orthorhombic Pt3LaB in Imma | r2SCAN meta-GGA | volume of the conventional unit cell: 360.2 Å³ | number of atoms in the cell: 20
tetragonal Ti3NbGe2 in I4mm | PET-OMAD-S (machine-learned potential) | volume of the conventional unit cell (12 atoms): 190.8 Å³ | volume per atom: 15.90 Å³
tetragonal silicon disulfide | optB88-vdW | volume of the conventional unit cell: 261.6 Å³ | number of formula units Z: 4 | volume per atom: 21.80 Å³
monoclinic Cu7Au3 in C2/m | DFT (PBEsol) | volume of the conventional unit cell (Z = 2): 262.4 Å³
cubic In4MnCdO8 in F-43m | r²SCANh | volume of the conventional unit cell: 752.1 Å³ | number of atoms in the cell: 56 | volume per atom: 13.43 Å³
orthorhombic HfWSi2 in Imm2 | r²SCAN+D3(BJ)-ATM+SOC | volume of the conventional unit cell (8 atoms): 127.6 Å³
trigonal AlNbTiC in P-3m1 | DFT (PBEsol) | volume of the conventional unit cell (Z = 2): 111.8 Å³
trigonal PbSiCSn in P3m1 | rev-vdW-DF2 | volume of the conventional unit cell (Z = 3): 257.9 Å³ | volume per atom: 21.49 Å³
Ba2YGaTe5 in Cmc21 | HSE06 hybrid DFT | volume of the conventional unit cell: 1300 Å³ | number of formula units Z: 4 | volume per atom: 36.12 Å³
δ-tungsten mononitride | DFT (PBE) | volume of the conventional unit cell: 20.64 Å³ | number of formula units Z: 1 | volume per atom: 10.32 Å³
La8NiRh5 in I-4 | r2SCAN meta-GGA | volume of the conventional unit cell: 723.5 Å³ | number of atoms in the cell: 28
orthorhombic Pt2Ge in Pnma | DFT (PBE) | volume of the conventional unit cell: 191.8 Å³ | number of formula units Z: 4
rhombohedral TiAl2SrO6 in R-3 | r2SCAN meta-GGA | volume of the conventional unit cell (hexagonal axes): 377.8 Å³ | number of formula units Z: 3 | volume per atom: 12.59 Å³
wurtsalt ZnZrN2 in P3m1 | B1WC | volume of the conventional unit cell (4 atoms): 48.14 Å³
monoclinic UBaO2F4 in C2/m | r2SCAN meta-GGA | volume of the conventional unit cell (16 atoms): 261.4 Å³
rhombohedral CsSbTe2 in R3m | PET-MAD-S 1.6 (machine-learned potential) | volume of the conventional unit cell (hexagonal axes, Z = 3): 480.7 Å³ | volume per atom: 40.06 Å³